Calculated properties

At the r2SCAN level, tetragonal B2 Ca1 Co2 [I4/mmm] shows a volume of the conventional unit cell (Z = 2) of 123.7 Å³.
At the HSE06 level, triclinic In2 S5 Sn1 [P1] shows a volume of the conventional unit cell of 244.3 Å³ and a number of formula units Z of 1.
According to r²SCAN+rVV10, stannite-type Cu₂ZnGeTe₄ has a volume of the conventional unit cell (Z = 2) of 428.2 Å³.
At the LDA level, Sn3Si [R3m] shows a volume of the conventional unit cell (hexagonal axes) of 351.8 Å³ and a number of formula units Z of 3.
At the r2SCAN level, NaEr(PO4)F [C2/m] shows a volume of the conventional unit cell of 374.7 Å³, a number of atoms in the cell of 32 and a volume per atom of 11.71 Å³.
According to PET-MAD-S 1.6 (machine-learned potential), trigonal As1 H1 K1 Na1 [P3m1] has a volume of the conventional unit cell (Z = 1) of 96.60 Å³.
According to r2SCAN, monoclinic Al1 Os3 Tc4 [P2/m] has a volume of the conventional unit cell of 1125 Å³ and a number of formula units Z of 10.
At the PBEsol level, HfTi7Ta4Fe4 [C2/m] (remark: doubtful: it relaxed to a cell whose proportions differ from the given one's by over 8%) shows a volume of the conventional unit cell of 483.7 Å³, a number of formula units Z of 2 and a volume per atom of 15.12 Å³.
According to r2SCAN, YPd2Zn [Pmma] has a volume of the conventional unit cell of 150.6 Å³, a number of formula units Z of 2 and a volume per atom of 18.82 Å³.
According to r2SCAN, hexagonal Os1 Si1 Ti1 [P6̄2m] has a volume of the conventional unit cell (9 atoms) of 129.0 Å³.
According to PBEsol, tetragonal Al2 La1 O6 Y1 [P4/mmm] has a volume of the conventional unit cell (Z = 1) of 103.6 Å³.
According to r2SCAN, rhombohedral Al1 Bi1 O3 [R3m] has a volume of the conventional unit cell (hexagonal axes, Z = 3) of 168.0 Å³.
At the r2SCAN level, PrPt [Cmcm] shows a volume of the conventional unit cell (8 atoms) of 196.6 Å³.
According to LDA+SOC, orthorhombic Hf2 Ir6 Sc3 Ta1 [Cmmm] has a volume of the conventional unit cell of 385.8 Å³ and a number of formula units Z of 2.
At the PET-OMAD-S (machine-learned potential) level, rhombohedral ordered SnSe₀.₅S₁.₅ [R3̄m] shows a volume of the conventional unit cell (hexagonal axes) of 851.6 Å³ and a number of atoms in the cell of 36.
According to SevenNet-l3i5 (machine-learned potential), YScAg [I4mm] has a volume of the conventional unit cell (Z = 2) of 147.9 Å³ and a volume per atom of 24.65 Å³.